r2SCAN+rVV10 gives triclinic C8H18Cl4Si2 (No. 2) a distance to the next valence band of 0.83 eV. r2SCAN predicts that rhombohedral La3DyO6 (No. 148) has a distance to the next valence band of 0.00 eV. r2SCAN gives tetragonal ZnTiN2 (No. 122) a distance to the next valence band of 0.44 eV. r2SCAN gives monoclinic AgScW2O8 (No. 15) a distance to the next valence band of 0.00 eV. r2SCAN gives phosgenite (Pb2(CO3)Cl2) a distance to the next valence band of 0.00 eV. r2SCAN predicts that tetragonal La4Cu4O4SeS3 (No. 99) has a distance to the next valence band of 0.00 eV. r2SCAN gives delafossite-type NdCuO2 a distance to the next valence band of 0.00 eV. r2SCAN+rVV10 gives hexagonal WMoS4 (No. 187) a distance to the next valence band of 0.59 eV. r2SCAN gives benitoite-type KMgP3O9 a distance to the next valence band of 0.12 eV. r2SCAN gives YVO4 (P4/nbm) a distance to the next valence band of 0.00 eV. r2SCAN+rVV10 gives monoclinic C4H4Br2O4 (No. 14) a distance to the next valence band of 0.02 eV. r2SCAN+rVV10 predicts that trigonal Cs3KTl2H6 (No. 164) has a distance to the next valence band of 1.19 eV. r2SCAN+rVV10 gives tetragonal LiAlBr4 (No. 112) a distance to the next valence band of 0.13 eV. r2SCAN+rVV10 predicts that monoclinic Rb2Li2HfSe4 (No. 12) has a distance to the next valence band of 0.09 eV. r2SCAN+rVV10 gives monoclinic C10H12N4O5S2Zn (No. 15) a distance to the next valence band of 0.00 eV. r2SCAN predicts that orthorhombic BaWO4 (No. 63) has a distance to the next valence band of 0.00 eV. r2SCAN predicts that hexagonal Li3Ta7O19 (No. 176) has a distance to the next valence band of 0.00 eV. r2SCAN gives rhombohedral Ba3Al2(HPO3)6 (No. 148) a distance to the next valence band of 0.03 eV. r2SCAN gives triclinic Pr5C2Cl9 (No. 2) a distance to the next valence band of 0.00 eV. r2SCAN+rVV10 gives ZrPoO (P4/nmm) a distance to the next valence band of 0.00 eV. r2SCAN predicts that tetragonal Rb2CuBrF6 (No. 139) has a distance to the next valence band of 0.00 eV. r2SCAN gives TbAc2InO6 (P21/c) a distance to the next valence band of 0.00 eV. r2SCAN gives tetragonal YAcF6 (No. 84) a distance to the next valence band of 0.00 eV. r2SCAN+rVV10 gives C6H7ClO4S (P212121) a distance to the next valence band of 0.00 eV.